We ran PET-OMAD-S (machine-learned potential) on ordered Mo$_{0.25}$W$_{0.75}$Ge$_2$ (space group #71) and found that its highest Γ-point phonon frequency of the simulation cell is 257.5 cm^-1 and its excess enthalpy over a mechanical mixture of I4/mmm WGe$_2$ and I4/mmm MoGe$_2$ is -0.288 meV/atom.
We ran DFT-HSE06 on Ni$_3$Se$_4$V (space group #215) and found that its maximum absolute local magnetic moment on Ni (atomic-sphere integration) is 0.95 Bohr magnetons and its maximum absolute local magnetic moment on V (atomic-sphere integration) is 0.13 Bohr magnetons.
We ran DFT-r2SCAN on Ti4MoCo (space group Cmmm) and found that its site-projected magnetic moment of Mo is -0.07 Bohr magnetons and its site-projected magnetic moment of Co is 1.26 Bohr magnetons.
When CrNi12Cu3 (space group P4/mmm) is calculated with DFT-r2SCAN, the magnetic moment per atom is 0.38 μB per atom.
When Mn$_4$Sb$_3$Sn (space group #187) is calculated with DFT-r2SCAN (remark: metallic, and in good metals electrons carry most of the heat), the B/G ratio is 1.59, the longitudinal elastic wave velocity (v$_l$) is 3.85 km/s, the sound velocity v$_T$ (shear mode) is 2.25 km/s, the average speed of sound is 2.50 km/s, the Debye temperature is 268 K and the κ$_{min}$ is 0.60 W/mK.
We ran DFT-HSE06 on Bi substituting for Te (site 1 of 6) in TiMo3S2Te6 (space group P3m1) (1 in 24) (remark: doubtful: it includes the strain energy of another functional's geometry) and found that its substitutional energy is 1.00 eV.
When glassy In$_{15}$Sb$_5$Se$_{80}$ is calculated with r2SCAN+rVV10 (remark: a learned potential made the glass), the harmonic phonon specific heat at 500 K is 0.284 J/(g K) and the harmonic phonon specific heat at 600 K is 0.285 J/(g K).
We ran DFT-r2SCAN on ordered MgSe$_{0.5}$S$_{0.5}$ (space group #122) (calculated at 600 K) and found that its cubic-to-harmonic force ratio in percent at classical thermal displacements is 30, its 4ph percentage of the scattering rate of heat-carrying modes is 17 and its 100 × κ$_C$/(κ$_P$ + κ$_C$) is 4.